DFT (r2SCAN) gives Bi11MnO11(SO3)6F in P1 a unit cell volume of 677.8 Å³ and a number of formula units Z of 1.
PET-OMAD-S (machine-learned potential) gives ordered MgS₀.₅Se₀.₅ in P3m1, No. 156 a unit cell volume (4 atoms) of 97.10 Å³ and a volume per atom of 24.27 Å³.
DFT (r2SCAN) predicts that Ir₃Co₄Rh in P4mm, No. 99 has a volume of the conventional unit cell of 101.1 Å³, a number of formula units Z of 1 and a volume per atom of 12.64 Å³.
MACE-MPA-0 (machine-learned potential) gives PtCo3GeS2 in R-3m a unit cell volume (hexagonal axes) of 297.6 Å³, a number of formula units Z of 3 and a volume per atom of 14.17 Å³.
PBE0 predicts that CsGeSb in P3m1, No. 156 has a cell volume (Z = 1) of 108.0 Å³.
vdW-DF2 predicts that Sc₃RuCu₂ in P4/mmm, No. 123 has a cell volume V of 108.3 Å³ and a number of formula units Z of 1.
r2SCANh predicts that BC8N in Imm2 has a volume of the unit cell (Z = 2) of 114.0 Å³.
r2SCAN+D3(BJ) gives InGaTe₂ in P3m1, No. 156 a volume of the conventional unit cell of 396.5 Å³, a number of formula units Z of 3 and a volume per atom of 33.04 Å³.
r2SCANh predicts that Ge₆Si₆AsS₂₆ in P1, No. 1 has a unit-cell volume of 1822 Å³ and a number of atoms in the cell of 78.
rev-vdW-DF2 gives In₃Se₄ in R-3m, No. 166 a volume of the unit cell (hexagonal axes) of 535.7 Å³ and a number of formula units Z of 3.
RPBE predicts that Th2Se5 in Pbcn has a unit cell volume of 709.2 Å³, a number of atoms in the cell of 28 and a volume per atom of 25.33 Å³.
DFT (r2SCAN) predicts that Ta2Nb4As3Bi3 in Cm has a cell volume (24 atoms) of 485.9 Å³.
r2SCAN+rVV10 gives Zn₃Sb₂As₄ in Fd-3m, No. 227 a unit cell volume of 1516 Å³ and a number of formula units Z of 8.
DFT (r2SCAN) predicts that PbGd2O2 in I4/mmm has a cell volume V of 213.2 Å³, a number of atoms in the cell of 10 and a volume per atom of 21.32 Å³.
DFT-PBE gives CuNi₂TeO₆ in R3, No. 146 a conventional cell volume (hexagonal axes, Z = 3) of 323.8 Å³ and a volume per atom of 10.79 Å³.
DFT (r2SCAN) predicts that Mg₂Rh in Pnma, No. 62 has a unit-cell volume (Z = 4) of 197.4 Å³.
Stillinger-Weber (force field) gives ordered Hg₀.₇₅Zn₀.₂₅S in R3m, No. 160 a unit cell volume (hexagonal axes) of 568.0 Å³, a number of atoms in the cell of 24 and a volume per atom of 23.67 Å³.
DFT (r2SCAN) gives TlBa₂LaO₅ in Cmc2₁, No. 36 a unit-cell volume (36 atoms) of 646.2 Å³.
DFT (r2SCAN) predicts that Ca₆Cu₂Sn in Immm, No. 71 has a unit-cell volume of 1058 Å³ and a number of formula units Z of 4.
PBEsol+D3(BJ) predicts that MgZn₃Se₄ in P3m1, No. 156 has a volume of the conventional unit cell of 185.3 Å³, a number of formula units Z of 1 and a volume per atom of 23.16 Å³.
r2SCAN+rVV10 predicts that Au₂Al in Fm-3m, No. 225 has a conventional cell volume of 217.4 Å³ and a number of atoms in the cell of 12.
DFT-PBEsol predicts that CuInTe₂ in Pmn2₁, No. 31 has a unit cell volume of 237.4 Å³, a number of atoms in the cell of 8 and a volume per atom of 29.68 Å³.
optB88-vdW gives A15 Ta₃Sn a unit cell volume (Z = 2) of 151.1 Å³.
PET-OMat-S (machine-learned potential) predicts that BSiGeP in P-4 has a volume of the unit cell (Z = 4) of 259.4 Å³.